BiReO₄ (space group Cmcm, No. 63) was studied in r2SCAN, where its mass per unit volume equals 9.57 g cm⁻³, its ΔE vs. competing phases equals 3 meV atom⁻¹, its cohesive energy (E_coh) equals 5.11 eV per atom and its DOS at E_F equals 0.16 per eV per atom. Within r2SCAN, Lu₅Ni₂Bi (space group I4/mcm, No. 140) is found to have a mass per unit volume of 10.83 g cm⁻³, a ΔE vs. competing phases of -10 meV atom⁻¹, a cohesive energy (E_coh) of 4.63 eV per atom and a DOS at E_F of 0.90 per eV per atom. Within r2SCAN+rVV10, K₃V₅O₁₄ (space group P31m, No. 157) is found to have a mass per unit volume of 3.14 g cm⁻³, a ΔE vs. competing phases of -8 meV atom⁻¹ and a cohesive energy (E_coh) of 5.63 eV per atom. Within r2SCAN, Y₂PSe (space group P4/mmm, No. 123) is found to have a mass per unit volume of 5.13 g cm⁻³, a ΔE vs. competing phases of 42 meV atom⁻¹, a cohesive energy (E_coh) of 5.54 eV per atom and a DOS at E_F of 0.30 per eV per atom. Within r2SCAN, KVP (space group P4/nmm, No. 129) is found to have a mass per unit volume of 2.38 g cm⁻³, a ΔE vs. competing phases of 35 meV atom⁻¹, a cohesive energy (E_coh) of 3.60 eV per atom and a DOS at E_F of 0.14 per eV per atom. Within PBEsol, BeZn2Se3 (space group I-4m2) is found to have a mass per unit volume of 5.084 g cm⁻³, a mean NN distance of 2.345 Å, a unit-cell parameter a of 3.857 Å, a c-axis lattice parameter of 16.54 Å and a ⟨d⟩ from the Be site to its 4 NNs of 2.270 Å. Within r2SCAN, HfZrReTc₃ (space group R3m, No. 160) is found to have a mass per unit volume of 12.23 g cm⁻³, a ΔE vs. competing phases of 33 meV atom⁻¹, a cohesive energy (E_coh) of 6.75 eV per atom and a DOS at E_F of 1.11 per eV per atom. Nb₂O₄(TeO₃) (space group C2, No. 5) was studied in r2SCAN+D4, where its mass per unit volume equals 5.30 g cm⁻³. Within r2SCAN+rVV10, RhTeCl (space group R3m) is found to have a mass per unit volume of 6.27 g cm⁻³, a ΔE vs. competing phases of -35 meV atom⁻¹ and a cohesive energy (E_coh) of 3.91 eV per atom. Experimentally, V2O3 (corundum, R-3c) has a density of 4.87 g/cm³ (given as specific gravity). monoclinic V₂O₃ was studied in r2SCAN+U, where its mass per unit volume equals 4.90 g cm⁻³. When LiNH2 (I-4) is measured, the density is 1.178 g/cm³ (tetragonal). Within r2SCAN+D3, LiNH₂ (space group I-4, No. 82) is found to have a mass per unit volume of 1.26 g cm⁻³ and a ΔE vs. competing phases of -79 meV atom⁻¹. YAcS₃ (space group Pnma, No. 62) was studied in r2SCAN+rVV10, where its mass per unit volume equals 5.51 g cm⁻³, its ΔE vs. competing phases equals 15 meV atom⁻¹ and its cohesive energy (E_coh) equals 5.98 eV per atom. Ta3Co2Si2Te2 (space group R3m) was studied in r2SCAN+rVV10, where its mass per unit volume equals 9.24 g cm⁻³, its ΔE vs. competing phases equals 187 meV atom⁻¹, its cohesive energy (E_coh) equals 5.93 eV per atom and its DOS at E_F equals 0.45 per eV per atom. ScMg₂Zr₂ (space group I4/mmm, No. 139) was studied in r2SCAN, where its mass per unit volume equals 3.94 g cm⁻³, its cohesive energy (E_coh) equals 3.77 eV per atom and its DOS at E_F equals 0.80 per eV per atom. Sr2CoFeO6 (space group R-3m) was studied in r2SCAN, where its mass per unit volume equals 5.61 g cm⁻³, its ΔE vs. competing phases equals 3 meV atom⁻¹, its cohesive energy (E_coh) equals 5.16 eV per atom and its DOS at E_F equals 0.23 per eV per atom. LiNbO3-type LiOsO₃ was studied in r2SCAN, where its mass per unit volume equals 8.33 g cm⁻³ and its cohesive energy (E_coh) equals 5.16 eV per atom. LaWN₃ (space group R3m, No. 160) was studied in r2SCAN, where its mass per unit volume equals 9.29 g cm⁻³, its ΔE vs. competing phases equals 17 meV atom⁻¹ and its cohesive energy (E_coh) equals 6.46 eV per atom. Within r2SCAN, K2TeOF4 (space group Cmcm) is found to have a mass per unit volume of 3.53 g cm⁻³, a ΔE vs. competing phases of 9 meV atom⁻¹ and a cohesive energy (E_coh) of 3.74 eV per atom. (PBrCl₂)(PCl₃)₂(PBr₅) (space group P1, No. 1) was studied in r2SCAN+D4, where its mass per unit volume equals 2.58 g cm⁻³ and its ΔE vs. competing phases equals 30 meV atom⁻¹. Ra3Pb (space group P63/mmc) was studied in PBE, where its mass per unit volume equals 7.21 g cm⁻³, its cohesive energy (E_coh) equals 1.93 eV per atom and its DOS at E_F equals 0.49 per eV per atom. Within r2SCAN, La2AgO4 (space group I4/mmm) is found to have a mass per unit volume of 7.00 g cm⁻³, a ΔE vs. competing phases of -8 meV atom⁻¹, a cohesive energy (E_coh) of 5.89 eV per atom and a DOS at E_F of 0.08 per eV per atom. Within HSEsol, HgThSe2 (space group Amm2) is found to have a mass per unit volume of 10.04 g cm⁻³. Within r2SCAN, TiAu2Cd (space group Fm-3m) is found to have a mass per unit volume of 13.04 g cm⁻³, a ΔE vs. competing phases of 53 meV atom⁻¹, a cohesive energy (E_coh) of 3.47 eV per atom and a DOS at E_F of 0.55 per eV per atom. As measured, PbF4 (I4/mmm) has a density of 6.7 g/cm³ and a cohesive energy of 3.02 eV per atom (heats of formation). PbF4 (space group P-1) was studied in PBE, where its mass per unit volume equals 3.84 g cm⁻³, its ΔE vs. competing phases equals 21 meV atom⁻¹ and its cohesive energy (E_coh) equals 3.32 eV per atom. When unstrained Sn (α (grey tin), cubic, Fd-3m) is measured, the density is 5769 kg/m³. Within r2SCAN, alpha-Sn (space group Fd-3m) (+3% biaxial strain in the (001) plane) is found to have a mass per unit volume of 5.401 g cm⁻³, a mean NN distance of 2.875 Å, a shortest bond length from Sn to its first coordination sphere of 2.875 Å, a maximum distance from Sn to its first-shell neighbors of 2.875 Å and a relative change in the (001) interplanar spacing of -2.873 %. Co₃SnO₆ (space group R3, No. 146) was studied in r2SCAN+U, where its mass per unit volume equals 6.34 g cm⁻³ and its ΔE vs. competing phases equals 147 meV atom⁻¹. Within r2SCAN, Heusler Rh2MnGe (space group Fm-3m) is found to have a mass per unit volume of 10.07 g cm⁻³, a cohesive energy (E_coh) of 5.08 eV per atom and a DOS at E_F of 0.28 per eV per atom. Within PBEsol, Mg₂ZnCuO₄ (space group P-6m2, No. 187) (SL with (m, n) = (1, 1)) is found to have a mass per unit volume of 4.545 g cm⁻³, a mean NN distance of 2.014 Å, a unit-cell parameter a of 3.489 Å, a c-axis lattice parameter of 8.370 Å, a mean interatomic distance between zinc and its 5 nearest neighbouring atoms of 2.057 Å and a mean interatomic distance between copper and its 5 nearest neighbouring atoms of 2.034 Å. Experimentally, Cs2TiCl6 (Fm-3m) has a density of 3.28 g/cm³ (298 K). vacancy-ordered double perovskite Cs₂TiCl₆ was studied in r2SCAN+rVV10, where its mass per unit volume equals 3.34 g cm⁻³, its ΔE vs. competing phases equals -73 meV atom⁻¹ and its cohesive energy (E_coh) equals 3.83 eV per atom. CuW3Te2I3 (space group P-1) was studied in r2SCAN+rVV10, where its mass per unit volume equals 8.63 g cm⁻³, its ΔE vs. competing phases equals 123 meV atom⁻¹ and its cohesive energy (E_coh) equals 4.33 eV per atom. Within r2SCAN, Th₂Au₂Sn (space group Cmmm, No. 65) is found to have a mass per unit volume of 13.01 g cm⁻³, a ΔE vs. competing phases of -9 meV atom⁻¹, a cohesive energy (E_coh) of 5.14 eV per atom and a DOS at E_F of 0.53 per eV per atom. LiVO(PO4) (space group Cmme) was studied in r2SCAN+U, where its mass per unit volume equals 3.21 g cm⁻³.